Computed values

According to r²SCAN, the magnesium gold protactinium oxide Mg2Au3PaO6 (C2/m, #12) has a magnetization M of 0.00 Bohr magnetons per atom.